Crystal & Symmetry & System & Functional & Remark & Result \\
\hline
rhombohedral Sb$_{2}$AsSe & R$\bar{3}$m & - & r²SCAN+rVV10 & - & heat of formation 0.01 eV per atom \\
Cs2GeSi & P-42c & - & HSE06 & - & calculated band gap E$_{g}$ 1.96 eV \\
β-oxygen & R$\bar{3}$m & -2% biaxial strain parallel to (0001) & HSE06+D3 & doubtful & directionally averaged hole effective mass (harmonic mean) 4.591 m_e \\
trigonal HgSnS$_{2}$ & P$\bar{3}$m1 & - & PBEsol & - & second-order elastic constant C$_{44}$ 5.37 GPa; ν$_{VRH}$ 0.254 \\
orthorhombic In$_{9}$Au$_{2}$Sr$_{3}$ & Immm & - & r²SCAN & - & CIELAB lightness L* 84; CIELAB a* 1; color parameter b* 0.00; C* 1 \\
orthorhombic iron disilicide & Cmce & -3% biaxial strain parallel to (010) & CHGNet 0.3.0+D3(BJ) (machine-learned potential) & - & ΔE vs. the undeformed cell 15.30 meV per atom; direction-averaged in-plane stress σ$_{ip}$ (positive for tension) -7.228 GPa \\
rhombohedral FeMn$_{3}$Hf$_{2}$ & R$\bar{3}$m & one iron and one manganese atom with their lattice sites swapped, charge: 0 & r²SCAN & - & formation energy of a pair of neighbouring anti-site defects 0.04 eV \\
triclinic VMnCa$_{2}$O$_{6}$ & P$\bar{1}$ & - & HSE06 & - & calculated smallest direct gap 1.46 eV \\
Ba2Pt3InGa4 & P-4m2 & - & r²SCAN & - & mean Bader atomic volume of barium 24.6 Å^3; mean Bader atomic volume of platinum 27.0 Å^3; mean Bader atomic volume of indium 22.2 Å^3; mean Bader atomic volume of gallium 16.8 Å^3 \\
RbUI2Br8 & P-1 & - & HSE06 & - & calculated band gap E$_{g}$ 2.16 eV \\
rhombohedral Rh$_{9}$La$_{2}$Sr & R$\bar{3}$m & - & r²SCAN & - & absorptive part of the interband relative permittivity at 0.5 eV 87; absorptive part of the interband relative permittivity at 0.75 eV 59; absorptive part of the interband relative permittivity at 1 eV 48; absorptive part of the interband relative permittivity at 1.25 eV 43; absorptive part of the interband relative permittivity at 1.5 eV 43; absorptive part of the interband relative permittivity at 2 eV 27 \\
monoclinic Hf$_{3}$Sr$_{2}$O$_{8}$ & C2/m & substitutional La on the Sr site (La$_\text{Sr}$), growth conditions giving the lowest defect formation energy & r²SCAN with HSE06 band edges & further charges may be stable & ΔE$_{f}$(q = +1) with the Fermi energy at the VBM -4.72 eV; ΔE$_{f}$(q = 0) with the Fermi energy at the VBM 0.57 eV \\
BaTi4(PO4)6 & R-3 & holes & HSE06 + spin-orbit coupling & The holes are so heavy that they may hop rather than move in bands, which the calculation assumes & thermoelectric power at 600 K and a carrier density of 1e+18 cm⁻³ 819 uV/K; thermoelectric power at 600 K and a carrier density of 1e+19 cm⁻³ 621 uV/K; thermoelectric power at 600 K and a carrier density of 1e+20 cm⁻³ 422 uV/K; thermoelectric power at 600 K and a carrier density of 1e+21 cm⁻³ 223 uV/K \\
CeVSbO6 & P-31c & - & r²SCAN+U & - & 300 K effective density of valence-band states N$_{V}$ 1.6e+20 per cm³; energy offset ΔE to the next same-spin valence band 0.02 eV; energy distance to the opposite-spin VBM 2.14 eV \\
chalcopyrite zinc silicon arsenide & I$\bar{4}$2d & Zn-on-Si antisite (Zn$_\text{Si}$) & r²SCAN with HSE06 band edges & - & no. of unpaired electrons for defect charge 0 0.00; no. of unpaired electrons for defect charge -1 1; no. of unpaired electrons for defect charge -2 0.00 \\
C15 Mg$_{2}$La & Fd$\bar{3}$m & - & r²SCAN & - & average vacancy-set energy 1.51 eV \\
monoclinic diamminecadmium chloride & C2/m & - & r²SCAN+rVV10 & - & hole mass along an axis tilted 14° from [101] 1.6 m_e; m$_{h}$* (∥ b) 1.8 m_e; hole mass along an axis tilted 25° from [10$\bar{1}$] 3.3 m_e \\
LaMgCuAu & F-43m & - & r²SCAN & - & number of 5d electrons per gold atom in filled states 9.6; normalized first moment of the occupied Au 5d projected density of states about E$_{F}$ -4.87 eV \\
C14H10F3NO & P-1 & - & r²SCAN+rVV10 & - & energy separation ΔE to the next valence band 0.00 eV \\
orthorhombic InTm$_{2}$Te & Cmcm & - & r²SCAN & - & lowest formation energy of an A$_{B}$ + B$_{A}$ antisite defect pair 1.03 eV \\
rhombohedral ordered InP$_{0.2}$Sb$_{0.8}$ & R3m & +3% biaxial strain parallel to (0001) & PBEsol & - & lowest ω$_{opt}$(Γ) (< 0 if imaginary) 25.66 cm-1 \\
BN(0001) [P6$_{3}$/mmc]/ZnS(0001)A [P6$_{3}$mc] [4H polytype] heterojunction & - & - & r²SCAN+rVV10 with HSE06 band edges & - & E$_{v}$(BN) - E$_{v}$(ZnS) 0.0652 eV; E$_{c}$(BN) - E$_{c}$(ZnS) 2.14 eV \\
Ta3NbSn & P4/nmm & - & r²SCAN & - & crystal density 13.28 g/cm^3; energy relative to the most stable decomposition products 134 meV per atom; cohesive energy E$_{c}$ 6.71 eV per atom; Fermi-level density of states 0.88 per eV per atom \\
tetragonal Rh$_{5}$WMg$_{2}$B$_{2}$ & P4/mbm & - & r²SCAN & - & calculated band gap E$_{g}$ 0.00 eV \\